With r²SCAN, we obtain for BaSrInNbO₆ in F4̄3m an E_hull of 23 meV/atom, a cohesive energy E_c of 5.85 eV/atom and a density ρ of 6.27 g/cm^3.
Calculations on CsPb₂PuBr₈ in P2/m with r2SCAN+rVV10 yield a ΔH_f of -1.45 eV/atom.